Calculations on LiMg2SbP [Cmcm] with rev-vdW-DF2 yield a total spin moment of 0.00 μB/formula unit.
With DFT (r2SCAN), we obtain for cadmium(II) oxide (CdO) [Fm-3m] a total spin moment of 0.00 μB/formula unit.
Calculations on Ag16Hg7Sn8WSe32 [P1] with r²SCAN+rVV10 yield a total spin moment of 0.00 μB/formula unit.
With DFT (r2SCAN), we obtain for Zr6CoSb2 [P-62m] a total spin moment of 0.00 μB/formula unit.
Calculations on sodium hexathiohypodiphosphate (Na4P2S6) [C2/m] with DFT (r2SCAN) yield a total spin moment of 0.00 μB/formula unit.
Calculations on MnFe7Pd6Ni2 [C2] with hybrid DFT (HSE06) (remark: another spin order may be lower) yield a total spin moment of 29.78 μB/formula unit.
Calculations on VAu [Pm-3m] with DFT-PBEsol (remark: another spin order may be lower) yield a total spin moment of 2.28 μB/formula unit.
Calculations on TaW [Imma] with DFT (r2SCAN) yield a total spin moment of 0.00 μB/formula unit.
With DFT (r2SCAN), we obtain for BaFe(CO3)2 [R-3] a total spin moment of 0.00 μB/formula unit.
With DFT (r2SCAN), we obtain for LiTi5N6 [C2/m] a total spin moment of 0.00 μB/formula unit.
Calculations on AuVOSe [Pmm2] with HSEsol (remark: another spin order may be lower) yield a total spin moment of 1.60 μB/formula unit.
Calculations on HfPt2Zn [Fm-3m] with DFT (r2SCAN) yield a total spin moment of 0.00 μB/formula unit.
Calculations on TiSn2O4 [P42/mbc] with r²SCAN+rVV10 yield a total spin moment of 0.00 μB/formula unit.
With DFT (r2SCAN), we obtain for TaWC [P3m1] a total spin moment of 0.00 μB/formula unit.
Calculations on MnCoRuSn [Pmmm] with hybrid DFT (HSE06) (remark: another spin order may be lower) yield a total spin moment of 5.29 μB/formula unit.
Calculations on Pt6Ni5Al [C2/m] with DFT (r2SCAN) yield a total spin moment of 5.76 μB/formula unit.